Computed values

B3PAsSb (P3m1) by r2SCAN+SOC -> volume of the conventional unit cell 86.66 Å³, number of atoms in the cell 6
LiBa4BiTe3 (Pnma) by r2SCAN+rVV10 -> volume of the conventional unit cell (36 atoms) 1443 Å³, volume per atom 40.08 Å³
MgIn4Se7 (C2) by HSEsol -> volume of the conventional unit cell 674.9 Å³, number of formula units Z 2
rruffite (Ca2Cu(AsO4)2·2H2O) by DFT-r2SCAN -> volume of the conventional unit cell 405.8 Å³, number of formula units Z 2
Y3Au3Ag3AlGa2 (Imm2) by DFT-PBEsol -> volume of the conventional unit cell 457.5 Å³, number of atoms in the cell 24, volume per atom 19.06 Å³
CsNa2CuO2 (I4/mmm) by SevenNet-l3i5 (machine-learned potential) -> volume of the conventional unit cell 223.5 Å³, number of atoms in the cell 12
NiBr2 (Pa-3) by DFT-PBEsol (remark: not the ground state; doubtful) -> volume of the conventional unit cell 229.4 Å³, number of atoms in the cell 12
In2Ga3AsSb4 (R3m) by PET-OMat-S (machine-learned potential) -> volume of the conventional unit cell (hexagonal axes) 936.8 Å³, number of atoms in the cell 30, volume per atom 31.23 Å³
Sn2OF2 (C2/m) by r2SCAN+rVV10 -> volume of the conventional unit cell (20 atoms) 360.8 Å³
AuCuO (Cmme) by DFT (LDA) -> volume of the conventional unit cell (12 atoms) 172.0 Å³
Heusler MgNi2In by PET-MAD-S 1.6 (machine-learned potential) -> volume of the conventional unit cell 228.7 Å³, number of formula units Z 4
C4H6N6S3 (C2/c) by r2SCAN+rVV10 -> volume of the conventional unit cell (76 atoms) 881.9 Å³
SrCdHf2O6 (Fm-3m) by DFT-PBEsol -> volume of the conventional unit cell 541.7 Å³, number of formula units Z 4
La2NiSiO6 (P4/mmm) by PET-OMat-S (machine-learned potential) -> volume of the conventional unit cell 112.7 Å³, number of atoms in the cell 10
InSbNi2O6 (R3) by DFT-PBEsol -> volume of the conventional unit cell (hexagonal axes) 327.6 Å³, number of formula units Z 3
Cs2Tl3Sb (C2/c) by DFT-r2SCAN -> volume of the conventional unit cell 1054 Å³, number of formula units Z 4
MgTa2O6 (P-31m) by DFT-r2SCAN -> volume of the conventional unit cell (9 atoms) 104.7 Å³
GeSSe (P3m1) by PET-OMat-S+D3(BJ) (machine-learned potential) -> volume of the conventional unit cell 63.88 Å³, number of formula units Z 1
Mn2ZnGa (Fm-3m) by DFT-PBEsol -> volume of the conventional unit cell (16 atoms) 199.3 Å³
Ta3Ru2 (P4/mmm) by SevenNet-l3i5 (machine-learned potential) -> volume of the conventional unit cell 164.9 Å³, number of atoms in the cell 10
Li2CaP2O7 (R32) by DFT-r2SCAN -> volume of the conventional unit cell (hexagonal axes, Z = 3) 478.4 Å³
CaSc2FeO6 (R-3) by DFT-PBEsol -> volume of the conventional unit cell (hexagonal axes, Z = 3) 347.1 Å³
Co3S4 (C2/m) by DFT-r2SCAN -> volume of the conventional unit cell 203.7 Å³, number of formula units Z 2
C36H30N4 (P-1) by HSE06+D3(BJ) (remark: doubtful: the cell isn't fully relaxed) -> volume of the conventional unit cell 668.3 Å³, number of formula units Z 1
Li2InAlF6 (P63) by DFT-r2SCAN -> volume of the conventional unit cell 292.6 Å³, number of formula units Z 2, volume per atom 14.63 Å³
wurtzite GaP by MACE-MPA-0+D3(BJ) (machine-learned potential) -> volume of the conventional unit cell (4 atoms) 81.36 Å³
HgZn3S4 (P3m1) by DFT-PBEsol -> volume of the conventional unit cell 165.4 Å³, number of atoms in the cell 8
ZnInAlO4 (Imma) by MACE-MPA-0 (machine-learned potential) -> volume of the conventional unit cell (28 atoms) 322.6 Å³
rutile-type IrO2 by DFT-r2SCAN -> volume of the conventional unit cell (Z = 2) 64.56 Å³, volume per atom 10.76 Å³
Ni2Si (P-62m) by DFT-r2SCAN -> volume of the conventional unit cell (Z = 3) 96.30 Å³, volume per atom 10.70 Å³
CrIr2Zn (P4/mmm) by DFT-r2SCAN -> volume of the conventional unit cell (4 atoms) 54.36 Å³
rutile NbO2 (P42/mnm) by DFT-r2SCAN -> volume of the conventional unit cell (6 atoms) 70.62 Å³